Simulation summary

[DFT-r2SCAN] Al₆PdCa₂ (P3̄m1, no. 164): absorption of a small sphere in water (400 to 700 nm) = 15 μm²/μm³, absorption of a small sphere in water (700 to 1350 nm) = 4.1 μm²/μm³
[DFT-r2SCAN] Mg4Ag3 (R-3): absorption of a small sphere in water (400 to 700 nm) = 11 μm²/μm³, absorption of a small sphere in water (700 to 1350 nm) = 3.9 μm²/μm³
[DFT-r2SCAN] AuNiLaGe₂ (I4̄m2, no. 119): absorption of a small sphere in water (400 to 700 nm) = 17 μm²/μm³, absorption of a small sphere in water (700 to 1350 nm) = 8.1 μm²/μm³
[r²SCAN+rVV10] Y₃Te₂S₂ (C2/m, no. 12): absorption of a small sphere in water (400 to 700 nm) = 7.6 μm²/μm³, absorption of a small sphere in water (700 to 1350 nm) = 14 μm²/μm³
[r²SCAN+rVV10] I (Immm): absorption of a small sphere in water (400 to 700 nm) = 8.7 μm²/μm³, absorption of a small sphere in water (700 to 1350 nm) = 15 μm²/μm³
[DFT-r2SCAN] PtTi3Te6 (R-3): absorption of a small sphere in water (400 to 700 nm) = 16 μm²/μm³, absorption of a small sphere in water (700 to 1350 nm) = 7.1 μm²/μm³
[DFT-r2SCAN] Ca2NiCu3Sb4 (P-4m2): absorption of a small sphere in water (400 to 700 nm) = 18 μm²/μm³, absorption of a small sphere in water (700 to 1350 nm) = 8.3 μm²/μm³
[DFT-r2SCAN] La3Ni (Pnma): absorption of a small sphere in water (400 to 700 nm) = 16 μm²/μm³, absorption of a small sphere in water (700 to 1350 nm) = 4.1 μm²/μm³
[DFT-r2SCAN] VRu2Pd (P4/mmm): absorption of a small sphere in water (400 to 700 nm) = 6.3 μm²/μm³, absorption of a small sphere in water (700 to 1350 nm) = 2.3 μm²/μm³
[DFT-r2SCAN] CuIr₃Hf₄ (I4/mmm, no. 139): absorption of a small sphere in water (400 to 700 nm) = 19 μm²/μm³, absorption of a small sphere in water (700 to 1350 nm) = 4.9 μm²/μm³
[DFT-r2SCAN] Zn₂Ni (Cmcm, no. 63): absorption of a small sphere in water (400 to 700 nm) = 17 μm²/μm³, absorption of a small sphere in water (700 to 1350 nm) = 4.5 μm²/μm³
[DFT-r2SCAN] La3Ir2Ge4 (C2/m): absorption of a small sphere in water (400 to 700 nm) = 15 μm²/μm³, absorption of a small sphere in water (700 to 1350 nm) = 6.3 μm²/μm³
[DFT-r2SCAN] Rh₂Cr (P6₃/mmc, no. 194): absorption of a small sphere in water (400 to 700 nm) = 8.3 μm²/μm³, absorption of a small sphere in water (700 to 1350 nm) = 2.4 μm²/μm³
[DFT-r2SCAN] Ga₂Pd (Cmce, no. 64): absorption of a small sphere in water (400 to 700 nm) = 17 μm²/μm³, absorption of a small sphere in water (700 to 1350 nm) = 3.0 μm²/μm³
[DFT-r2SCAN] Al₇Ga₁₂Mg (R3̄, no. 148): absorption of a small sphere in water (400 to 700 nm) = 3.5 μm²/μm³, absorption of a small sphere in water (700 to 1350 nm) = 0.94 μm²/μm³
[DFT-r2SCAN] Al₃ZnAg₄ (I4/mmm, no. 139): absorption of a small sphere in water (400 to 700 nm) = 13 μm²/μm³, absorption of a small sphere in water (700 to 1350 nm) = 2.2 μm²/μm³
[DFT-r2SCAN] Sr4Ag5Zn2 (P2/m): absorption of a small sphere in water (400 to 700 nm) = 31 μm²/μm³, absorption of a small sphere in water (700 to 1350 nm) = 6.8 μm²/μm³
[DFT-r2SCAN] Rh₂Nb₆Ta (C2/m, no. 12): absorption of a small sphere in water (400 to 700 nm) = 12 μm²/μm³, absorption of a small sphere in water (700 to 1350 nm) = 2.7 μm²/μm³
[DFT-r2SCAN] La₂B₃Cl (P6̄m2, no. 187): absorption of a small sphere in water (400 to 700 nm) = 17 μm²/μm³, absorption of a small sphere in water (700 to 1350 nm) = 7.5 μm²/μm³
[DFT-r2SCAN] Au₅Sr₂Ge (I4mm, no. 107): absorption of a small sphere in water (400 to 700 nm) = 24 μm²/μm³, absorption of a small sphere in water (700 to 1350 nm) = 5.8 μm²/μm³
[DFT-r2SCAN] Y2Ga3Al2 (Cmcm): absorption of a small sphere in water (400 to 700 nm) = 11 μm²/μm³, absorption of a small sphere in water (700 to 1350 nm) = 4.6 μm²/μm³
[DFT-r2SCAN] Cu₅Rh₃ (R3̄m, no. 166): absorption of a small sphere in water (400 to 700 nm) = 15 μm²/μm³, absorption of a small sphere in water (700 to 1350 nm) = 3.1 μm²/μm³
[r²SCAN+rVV10] Sb₄Se₃ (R3̄m, no. 166): absorption of a small sphere in water (400 to 700 nm) = 8.3 μm²/μm³, absorption of a small sphere in water (700 to 1350 nm) = 2.5 μm²/μm³
[DFT-r2SCAN] Ga₂Ag₃Ba (C2/m, no. 12): absorption of a small sphere in water (400 to 700 nm) = 29 μm²/μm³, absorption of a small sphere in water (700 to 1350 nm) = 3.9 μm²/μm³